Computed values

With r2SCAN, we obtain for Nb7B4C4 (space group Immm) a unscreened plasma energy of free electrons of 3.81 eV, a least unscreened plasma energy over polarisations of 1.91 eV, a lowest plasmon of 23.22 eV, a sunlight absorbed by an opaque piece of 43 %, a daylight through a 10 nm film of 17 % and a width of hyperbolic range of 0.00 eV.